DFT results

La0.4Hf0.33Al0.27O1.665 glass by r²SCAN+rVV10 (remark: a learned potential made the glass) -> density 6.657 g/cm³, Young's modulus 115.313 GPa, mean coordination of the cations 6.095, mean bond length 2.234 Å, formation energy -3.633 eV/atom
W5Be4B2 in I4/mmm by r2SCAN -> density 13.09 g/cm³, energy above competing phases 463 meV/atom, cohesive energy 6.03 eV/atom, states at Fermi level 0.42 per eV per atom
tetragonal AsBi5Ca8 in I-4 by r²SCAN+rVV10 -> density 5.62 g/cm³, energy above competing phases 19 meV/atom, cohesive energy 3.47 eV/atom, states at Fermi level 0.62 per eV per atom
orthorhombic CuO6Sc3 in Pbam by r2SCAN -> density 4.29 g/cm³, energy above competing phases 37 meV/atom, cohesive energy 6.31 eV/atom
monoclinic Cd2MgTe3 in Cc by r2SCAN -> density 5.03 g/cm³, energy above competing phases 2 meV/atom, cohesive energy 2.51 eV/atom
tetragonal La3Sb4SrTe4 in P4mm by r²SCAN+rVV10 -> density 6.62 g/cm³, energy above competing phases 88 meV/atom, cohesive energy 4.36 eV/atom, states at Fermi level 0.52 per eV per atom
Sb0.38Te0.24Se0.14S0.24 glass by r²SCAN+rVV10 (remark: a learned potential made the glass) -> density 5.090 g/cm³, Young's modulus 20.111 GPa, mean bond length 2.685 Å, formation energy -0.127 eV/atom
cubic BeTe4Zn3 in P-43m by r²SCAN+rVV10 -> density 5.58 g/cm³, energy above competing phases 12 meV/atom, cohesive energy 2.87 eV/atom
Ruddlesden–Popper Sr3Ti2O7 in I4/mmm by r2SCAN -> density 5.05 g/cm³, energy above competing phases -2 meV/atom, cohesive energy 6.28 eV/atom
rhombohedral I4K6Pd in R-3c by r²SCAN+rVV10 -> density 3.09 g/cm³, energy above competing phases 102 meV/atom, cohesive energy 2.57 eV/atom
monoclinic (NH3OH)2C4O4N10·H2O in P2_1 by r²SCAN+rVV10 -> density 1.89 g/cm³, energy above competing phases 552 meV/atom, cohesive energy 4.10 eV/atom
MgGa8 in I4/mmm by r2SCAN (remark: elastically unstable) -> density 6.00 g/cm³
tetragonal Al6CuFe2Pd3 in P4/mmm by r2SCAN -> density 6.78 g/cm³, energy above competing phases 26 meV/atom, cohesive energy 4.49 eV/atom, states at Fermi level 0.35 per eV per atom
monoclinic N2NbZr in C2/m by r2SCAN -> density 7.737 g/cm³, mean distance to the nearest neighbour 2.225 Å, lattice constant a 13.88 Å, lattice constant b 3.171 Å, lattice constant c 6.367 Å, β of the conventional cell 102.9 °
La3Ni2Sn3 in Cmcm by r2SCAN -> density 7.34 g/cm³, energy above competing phases 19 meV/atom, cohesive energy 4.56 eV/atom, states at Fermi level 0.42 per eV per atom
cubic Ca2O4Si in Fd-3m by r2SCAN -> density 3.38 g/cm³, energy above competing phases 231 meV/atom, cohesive energy 5.98 eV/atom; vs experiment: Ca2O4Si (belite): density = 3.28 g/cm³
monoclinic NTiZnZr in P2/m by r2SCAN -> density 6.187 g/cm³, mean distance to the nearest neighbour 2.324 Å, lattice constant a 5.416 Å, lattice constant b 3.159 Å, lattice constant c 7.107 Å, β of the conventional cell 105.4 °
orthorhombic SSi in Cmc2_1 by r²SCAN+rVV10 -> density 2.26 g/cm³, energy above competing phases 76 meV/atom, cohesive energy 4.44 eV/atom; vs experiment: SSi (phase not stated): density = 1.853 g/cm³ (288 K)
amorphous Zr38Ta22Hf20Ti20 oxide by r²SCAN+rVV10 (remark: a learned potential made the glass) -> density 6.473 g/cm³, Young's modulus 117.345 GPa, mean coordination of the cations 6.073, mean bond length 2.058 Å, formation energy -3.446 eV/atom
Zn0.65Sn0.22Al0.13O1.285 glass by r²SCAN+rVV10 (remark: a learned potential made the glass) -> density 5.610 g/cm³, Young's modulus 106.204 GPa, mean coordination of the cations 4.678, mean bond length 1.992 Å, formation energy -1.851 eV/atom
Ba8Zr3Sb4O24 in Pm-3m by r2SCAN -> density 6.52 g/cm³, energy above competing phases 5 meV/atom, cohesive energy 5.72 eV/atom
monoclinic Pd7Se2 in P2_1/c by r2SCAN -> density 10.54 g/cm³, energy above competing phases 17 meV/atom, cohesive energy 3.92 eV/atom, states at Fermi level 0.47 per eV per atom
tetragonal GaNaTe2 in I-42d by r2SCAN -> density 4.27 g/cm³, energy above competing phases 5 meV/atom, cohesive energy 2.83 eV/atom
CoB2 in Pmmn by r2SCAN -> density 5.785 g/cm³, mean distance to the nearest neighbour 1.857 Å, lattice constant a 2.874 Å, lattice constant b 4.348 Å, lattice constant c 3.702 Å, mean distance from the Co site to its 8 nearest neighbours 2.058 Å